Simulation summary

formula  symmetry  system  functional  WF [eV]
Ti3As  P42/n  (001) surface, ending in Ti (out of TiAs) over As (out of TiAs) and Ti  DFT-r2SCAN  3.86